Rh<sub>6</sub>CaSb<sub>3</sub>As (P-6m2); r2SCAN meta-GGA; Bader partial charge averaged over Ca sites 1.40 e; Bader partial charge averaged over Rh sites -0.37 e; Bader partial charge averaged over Sb sites 0.24 e; Bader partial charge averaged over As sites 0.10 e
SnTiO<sub>4</sub> (Cmmm); r2SCAN meta-GGA; Bader partial charge averaged over Ti sites 2.40 e; Bader partial charge averaged over Sn sites 2.62 e; Bader partial charge averaged over O sites -1.25 e
HfNiBC (P4/nmm); r2SCAN meta-GGA; Bader partial charge averaged over Hf sites 2.08 e; Bader partial charge averaged over Ni sites -0.17 e; Bader partial charge averaged over B sites 0.41 e; Bader partial charge averaged over C sites -2.32 e
Pt<sub>2</sub>Pd<sub>5</sub>Ni<sub>4</sub> (C2/m); r2SCAN meta-GGA; Bader partial charge averaged over Ni sites 0.36 e; Bader partial charge averaged over Pd sites -0.13 e; Bader partial charge averaged over Pt sites -0.41 e
Al<sub>28</sub>V (I-43m); r2SCAN meta-GGA; Bader partial charge averaged over V sites 0.61 e; Bader partial charge averaged over Al sites -0.02 e
Cu<sub>2</sub>Nd<sub>2</sub>O<sub>5</sub> (Pbam); r²SCAN+U; Bader partial charge averaged over Nd sites 2.18 e; Bader partial charge averaged over Cu sites 1.09 e; Bader partial charge averaged over O sites -1.31 e
Co<sub>4</sub>AcYB<sub>4</sub> (P4/mmm); r2SCAN meta-GGA; Bader partial charge averaged over Y sites 1.79 e; Bader partial charge averaged over Ac sites 1.59 e; Bader partial charge averaged over Co sites -0.19 e; Bader partial charge averaged over B sites -0.65 e
Ga<sub>3</sub>RuZr<sub>3</sub> (C2/m); r2SCAN meta-GGA; Bader partial charge averaged over Zr sites 1.43 e; Bader partial charge averaged over Ru sites -1.25 e; Bader partial charge averaged over Ga sites -1.01 e
Ag<sub>2</sub>BaAsTe<sub>4</sub> (I222); r²SCAN+rVV10; Bader partial charge averaged over Ag sites 0.13 e; Bader partial charge averaged over Ba sites 1.42 e; Bader partial charge averaged over As sites 0.13 e; Bader partial charge averaged over Te sites -0.45 e
Ru<sub>4</sub>GdB<sub>4</sub> (I4<sub>1</sub>/acd); r2SCAN meta-GGA; Bader partial charge averaged over Gd sites 1.65 e; Bader partial charge averaged over Ru sites -0.17 e; Bader partial charge averaged over B sites -0.25 e
TaInCa<sub>2</sub>O<sub>6</sub> (P2<sub>1</sub>/c); r2SCAN meta-GGA; Bader partial charge averaged over Ca sites 1.61 e; Bader partial charge averaged over In sites 1.98 e; Bader partial charge averaged over Ta sites 3.00 e; Bader partial charge averaged over O sites -1.37 e
Y2Au2Sn (P4/mbm); r2SCAN meta-GGA; Bader partial charge averaged over Y sites 1.77 e; Bader partial charge averaged over Au sites -1.52 e; Bader partial charge averaged over Sn sites -0.49 e
GaCo<sub>2</sub>Sr (R-3m); r2SCAN meta-GGA; Bader partial charge averaged over Sr sites 1.33 e; Bader partial charge averaged over Co sites -0.50 e; Bader partial charge averaged over Ga sites -0.32 e
AlMgFrF<sub>6</sub> (Imma); r2SCAN meta-GGA; Bader partial charge averaged over Fr sites 0.96 e; Bader partial charge averaged over Mg sites 1.80 e; Bader partial charge averaged over Al sites 2.64 e; Bader partial charge averaged over F sites -0.90 e
NASICON-type lithium titanium phosphate; r2SCAN meta-GGA; Bader partial charge averaged over Li sites 0.93 e; Bader partial charge averaged over Ti sites 2.47 e; Bader partial charge averaged over P sites 3.91 e; Bader partial charge averaged over O sites -1.47 e
SnHf<sub>3</sub>CN (P-3m1); r2SCAN meta-GGA; Bader partial charge averaged over Hf sites 1.71 e; Bader partial charge averaged over Sn sites -0.97 e; Bader partial charge averaged over C sites -2.17 e; Bader partial charge averaged over N sites -1.99 e
Zr<sub>3</sub>BaO<sub>4</sub>F<sub>6</sub> (Fm-3m); r2SCAN meta-GGA; Bader partial charge averaged over Ba sites 1.69 e; Bader partial charge averaged over Zr sites 2.77 e; Bader partial charge averaged over O sites -1.31 e; Bader partial charge averaged over F sites -0.79 e
ScY (Pmma); r2SCAN meta-GGA; Bader partial charge averaged over Y sites 0.52 e
Au<sub>2</sub>Pd<sub>3</sub>Sb<sub>2</sub> (C2/m); r2SCAN meta-GGA; Bader partial charge averaged over Pd sites -0.24 e; Bader partial charge averaged over Au sites -0.21 e; Bader partial charge averaged over Sb sites 0.56 e
SnY<sub>2</sub>S (R3m); r2SCAN meta-GGA; Bader partial charge averaged over Y sites 1.55 e; Bader partial charge averaged over Sn sites -1.36 e; Bader partial charge averaged over S sites -1.74 e
LaCoPdSi2 (I-4m2); r2SCAN meta-GGA; Bader partial charge averaged over La sites 1.54 e; Bader partial charge averaged over Co sites -0.17 e; Bader partial charge averaged over Pd sites -0.98 e; Bader partial charge averaged over Si sites -0.20 e
orthorhombic iron disilicide; r2SCAN meta-GGA; Bader partial charge averaged over Fe sites -0.51 e; Bader partial charge averaged over Si sites 0.25 e
Rh<sub>4</sub>CaSi<sub>3</sub> (P4/mmm); r2SCAN meta-GGA; Bader partial charge averaged over Ca sites 1.41 e; Bader partial charge averaged over Rh sites -0.86 e; Bader partial charge averaged over Si sites 0.68 e
FrPN<sub>2</sub> (C2/c); r2SCAN meta-GGA; Bader partial charge averaged over Fr sites 0.87 e; Bader partial charge averaged over P sites 3.48 e; Bader partial charge averaged over N sites -2.17 e